Computed values

With r2SCAN meta-GGA, we obtain for orthorhombic GaIrMg₃ in #59 a 400–700 nm absorption cross section per volume of a sphere in water in the small-particle limit of 19 μm²/μm³ and a 700–1350 nm absorption cross section per volume of a sphere in water in the small-particle limit of 7.2 μm²/μm³. With r2SCAN meta-GGA, we obtain for a dilute Cu solute in Ti2CN in R-3m a ΔV_rel(Cu) of 9.7 Å³ and a heat of solution at saturation minus that from the element of 0.00 eV. Calculations on rhombohedral CdMgO₄Zn₂ in #160 with r2SCAN meta-GGA (remark: without LO-TO splitting) yield a highest optical phonon frequency at Γ of 627 cm^-1. Calculations on the Ca₃SiO(001) [Pnma]/SrTiO₃(110) [Pm-3m] interface, fit 2 with r2SCAN+rVV10 yield a W_sep of 1.08 J/m2 and a minimum distance across the interface d_min of 2.30 Å. With r2SCAN meta-GGA, we obtain for cubic Ga₂LiPd in #225 an elastic tensor component C11 of 114 GPa, an elastic tensor component C12 of 94.7 GPa and an elastic tensor component C44 of 70.7 GPa. Calculations on TmNbO4 in C2/c with r2SCAN meta-GGA (remark: 4f levels left out) yield an E above hull of 0.0 meV per atom and a crystal density of 7.61 g/cm^3. Calculations on LiNpSe2 in R-3m with HSE06 hybrid DFT yield a computed direct band gap of 1.53 eV. Calculations on orthorhombic BCa₂ClN₂ in #62 (for T = 300 K) with r2SCAN meta-GGA yield a cubic-to-harmonic force ratio in percent at classical thermal displacements of 16, a four-phonon share of heat-carrying phonon scattering in per cent of 11 and a 100 × κ_C/(κ_P + κ_C) of 7.